Calculated properties

With r²SCAN, we obtain for Mg4BeGa4 (space group C2/m) a formation energy of -0.11 eV per atom.

With r²SCAN+rVV10, we obtain for PtOF2 (space group P21/c) a formation energy of -1.16 eV per atom.